First-principles data

Q: What does r2SCAN+rVV10 give for CaNi4O6 [Cmcm]?
A: The cell volume V is 423.7 Å³ and the number of formula units Z is 4.

Q: What does r2SCAN meta-GGA give for TiPdSn [#189]?
A: The volume of the conventional unit cell (Z = 3) is 158.9 Å³.

Q: What does DFT-LDA give for Pt2LiAg3H4 [#5]?
A: The unit-cell volume is 214.6 Å³ and the number of atoms in the cell is 20.

Q: What does DFT (PBEsol) give for Zr2NbSi2 [#127]?
A: The unit cell volume (Z = 2) is 173.1 Å³.